crystal	space group	system	method	remark	result
Au2(Se2O5)(SeO3)2	C2/c	O vacancy, site 8f at 0.13 0.05 0.75, in equilibrium with the phases into which the crystal would decompose	r2SCAN with HSE06 band edges	further charges may be stable	formation energy at the VBM for charge state +2 -1.46 eV; formation energy at the VBM for charge state +1 -0.33 eV; formation energy at the VBM for charge state 0 1.30 eV
rhombohedral Ca2RhZn3	R-3m, rhombohedral	-	r²SCAN	-	Fermi-level DOS projected onto Ca 3d orbitals (per eV per Ca atom) 0.62; Fermi-level DOS projected onto Rh 4d orbitals (per eV per Rh atom) 0.62; Fermi-level DOS projected onto Zn 3d orbitals (per eV per Zn atom) 0.011
cubic Sn2ClF3	P2_13, cubic	-	r²SCAN	-	strongest infrared line wavenumber 314 cm-1; infrared intensity IIR of the strongest IR-active phonon 551 km/mol; total infrared intensity 2346 km/mol; maximum polar-mode LO frequency ωLO 461 cm-1
tetragonal PtCu6Ag	P4/mmm, tetragonal	-	r²SCAN	-	average Bader charge of Pt -0.71 e; average Bader charge of Cu 0.15 e; average Bader charge of Ag -0.17 e
hexagonal LaIrPt	P-6m2, hexagonal	-	PET-OMat-S (machine-learned potential)	-	ΔEf -0.80 eV atom⁻¹
tetragonal Sc5TiAl4	P4/mmm, tetragonal	-	r²SCAN	-	product of resistivity and electron mean free path along the least favourable axis 87.4 ×10⁻¹⁶ Ω m²
AgC3O2N4H3	P-1	-	r2SCAN+rVV10	-	closest C–H contact distance 1.08 Å; closest C–O contact distance 1.25 Å; nearest-neighbour spacing d(N–N) 1.29 Å; closest C–N contact distance 1.32 Å; closest Ag–O contact distance 2.24 Å
trigonal Mn2Sb2O7	P3_121, trigonal	-	r2SCAN+U	-	energy above the convex hull 21 meV per atom; volumetric mass density 5.89 g/cm3; ΔHf (incl. SOC) -1.806 eV atom⁻¹
orthorhombic Cs2LiSnBr5	Cmc2_1, orthorhombic	-	r2SCAN+rVV10	-	number of 5p electrons per cesium atom in filled states 6.0; DOS-weighted average of E − E_VBM over occupied Cs 5p states -7.20 eV; number of 5s electrons per tin atom in filled states 2.0; DOS-weighted average of E − E_VBM over occupied Sn 5s states -4.84 eV; number of 5p electrons per tin atom in filled states 1.4; number of 4p electrons per bromine atom in filled states 5.6
P-6m2 TaN(10-10) on R-3m Bi2Se3(0001)	-	-	r2SCAN+rVV10	-	shortest interatomic distance across the interface 3.08 Å; dipole potential step across the interface 0.02 eV
Dy3InC	Pm-3m	-	r²SCAN	-	solar absorptance of an opaque sample 54 %; fraction of daylight transmitted by a 10-nm-thick film 26 %; mean ε2 over 800–2500 nm (interband only, no Drude term) 17
Mo2Ir3B5	Imm2	-	r²SCAN	-	average Bader volume of Mo 11.6 Å^3; average Bader volume of Ir 16.3 Å^3; average Bader volume of B 6.8 Å^3
C13H13N3OS	P21	-	r2SCAN+rVV10	-	number of 2p electrons per nitrogen atom in filled states 3.3; DOS-weighted average of E − E_VBM over occupied N 2p states -5.76 eV; number of 3p electrons per sulfur atom in filled states 4.4; DOS-weighted average of E − E_VBM over occupied S 3p states -1.51 eV
tetragonal Lu5Sn3O	I4/mcm, tetragonal	-	r²SCAN	-	calculated band-gap energy (incl. SOC) 0.00 eV
Cu4In3AlSe8	P1	electrons	HSE06 + spin-orbit coupling	-	Seebeck coefficient α for a doping density of 1e+18/cm³ at 300 K -216 uV/K; Seebeck coefficient α for a doping density of 1e+19/cm³ at 300 K -73 uV/K; Seebeck coefficient α for a doping density of 1e+20/cm³ at 300 K -22 uV/K
Li2SrNpSe4	P2/m	-	r²SCAN	-	volume per atom 25.1 Å³ per atom